First-principles data

When La2Au12Al7 (P-6) is calculated with r2SCAN, the states at Fermi level with spin-orbit coupling is 0.38 per eV per atom.